{"formula": "TiHfLi4Na4O8", "sg": "P-1", "xc": "GGA-PBEsol", "unit cell volume [Å³]": 205.2, "number of formula units Z": 1, "volume per atom [Å³]": 11.40}
{"formula": "Cu2CaGeS4", "sg": "I-42m", "xc": "GGA-PBEsol", "unit-cell volume [Å³]": 322.1, "number of formula units Z": 2, "volume per atom [Å³]": 20.13}
{"formula": "SnPdBa", "sg": "P6_3/mmc", "xc": "LDA", "unit cell volume (6 atoms) [Å³]": 171.2, "volume per atom [Å³]": 28.53}
{"formula": "ScNbN2", "sg": "P63/mmc", "xc": "r²SCANh", "cell volume V (8 atoms) [Å³]": 85.76}
{"formula": "Pb2Bi2Te5", "sg": "P-3m1", "xc": "r²SCAN+rVV10", "unit-cell volume [Å³]": 317.2, "number of formula units Z": 1, "volume per atom [Å³]": 35.24}
{"formula": "Ga6Ni4Nd", "sg": "P-6m2", "xc": "r²SCAN", "unit cell volume [Å³]": 162.4, "number of atoms in the cell": 11}
{"formula": "Al2Ga2P3As", "sg": "P3m1", "xc": "LDA", "cell volume V [Å³]": 163.6, "number of formula units Z": 1}
{"formula": "VRu2O6", "sg": "P4_2/mnm", "xc": "PET-OMat-S (machine-learned potential)", "remark": "doubtful: it relaxed to a cell whose proportions differ from the given one's by over 8%", "volume of the conventional unit cell [Å³]": 190.9, "number of atoms in the cell": 18}
{"formula": "ZrTa2C3", "sg": "Immm", "xc": "r²SCAN", "unit cell volume [Å³]": 140.0, "number of formula units Z": 2}
{"formula": "NbFe6Ge6", "sg": "P6/mmm", "xc": "MACE-MPA-0 (machine-learned potential)", "conventional cell volume (13 atoms) [Å³]": 177.5}
{"formula": "ZrPr3Sb5", "sg": "P6_3/mcm", "xc": "r²SCAN", "unit cell volume [Å³]": 507.6, "number of formula units Z": 2}
{"formula": "Pt4Mo", "sg": "I4/m", "xc": "PET-OMat-S (machine-learned potential)", "volume of the conventional unit cell (Z = 2) [Å³]": 154.6}
{"formula": "zinc-blende HgTe", "xc": "AM05", "cell volume V (8 atoms) [Å³]": 279.4}
{"formula": "Fe2BaS3", "sg": "Cmcm", "xc": "PET-OMat-S (machine-learned potential)", "cell volume [Å³]": 505.0, "number of formula units Z": 4, "volume per atom [Å³]": 21.04}
{"formula": "Ga7Pd3", "sg": "Im-3m", "xc": "GGA-PBEsol", "cell volume V (Z = 4) [Å³]": 666.4, "volume per atom [Å³]": 16.66}
{"formula": "Sr6CoRh3", "sg": "P63/mcm", "xc": "r²SCAN", "unit-cell volume (20 atoms) [Å³]": 722.8}
{"formula": "ZrFePd4", "sg": "F-43m", "xc": "EAM (force field)", "cell volume (Z = 4) [Å³]": 378.8, "volume per atom [Å³]": 15.78}
{"formula": "Fe3Mn", "sg": "Cmmm", "xc": "GGA-PBEsol", "conventional cell volume [Å³]": 86.40, "number of atoms in the cell": 8, "volume per atom [Å³]": 10.80}
{"formula": "TiYGe", "sg": "Pnma", "xc": "GGA-PBEsol", "unit cell volume (12 atoms) [Å³]": 243.7}
{"formula": "Na2ClBr", "sg": "R-3m", "xc": "GGA-PBE", "cell volume V (hexagonal axes) [Å³]": 301.2, "number of formula units Z": 3}
{"formula": "GaFrO2", "sg": "I-42d", "xc": "PET-MAD-S 1.6 (machine-learned potential)", "cell volume [Å³]": 300.8, "number of atoms in the cell": 16}
{"formula": "PdRuSi2", "sg": "Fm-3m", "xc": "SCAN+rVV10", "volume of the unit cell (16 atoms) [Å³]": 206.6}
{"formula": "Bi8Se3", "sg": "R-3m", "xc": "r²SCAN+D4", "unit cell volume (hexagonal axes) [Å³]": 1079, "number of atoms in the cell": 33}
{"formula": "CdCeCsSe3", "sg": "Cmcm", "xc": "HSE06+D3", "unit-cell volume [Å³]": 754.8, "number of atoms in the cell": 24}
{"formula": "Li16Mn7HfTe8O48", "sg": "R3", "xc": "r²SCAN+U", "unit cell volume (hexagonal axes, Z = 3) [Å³]": 2292}
{"formula": "SnPdBaSe4", "sg": "I4/mcm", "xc": "r²SCAN", "unit-cell volume [Å³]": 871.6, "number of atoms in the cell": 28}
{"formula": "InZn2LiTe4", "sg": "I-4", "xc": "HSE", "conventional cell volume (Z = 2) [Å³]": 492.8}
{"formula": "L12 PtFe3", "sg": "Pm-3m", "xc": "SevenNet-0 (machine-learned potential)", "conventional cell volume [Å³]": 52.31, "number of formula units Z": 1}
{"formula": "Rb3PbF6", "sg": "P21/c", "xc": "r²SCAN", "conventional cell volume (20 atoms) [Å³]": 427.4}
{"formula": "Cd2ZnSTe2", "sg": "Imm2", "xc": "PBE+D4", "unit cell volume (12 atoms) [Å³]": 351.0}
{"formula": "CuRhTi6", "sg": "I4/mmm", "xc": "r²SCAN", "unit-cell volume [Å³]": 251.3, "number of formula units Z": 2}
{"formula": "PbSrF6", "sg": "R-3", "xc": "PET-MAD-S 1.6 (machine-learned potential)", "cell volume V (hexagonal axes, 24 atoms) [Å³]": 534.8}